DFT results

Compound  Symmetry  Theory  Result
rhombohedral MgBi2HfO6  R3  MS0  unit cell volume (hexagonal axes, Z = 3) 403.9 Å³
hexagonal Ti3Co2Ga3  P-62m  GGA-PBEsol  unit cell volume 111.5 Å³; number of atoms in the cell 8